Q: What does r2SCAN+U+rVV10 give for the sodium vanadium bromide Na2V3Br8 in R-3m?
A: The electrons per atom (filled shells, V 3d) is 3.7, the band centre from the valence band top (filled shells, V 3d) is -0.85 eV, the electrons per atom (filled shells, Br 4p) is 5.5 and the band centre from the valence band top (filled shells, Br 4p) is -3.07 eV.

Task: estimate the DFT-PBEsol result for AuSn2Te3 in Immm.
Answer: formation energy -0.17 eV/atom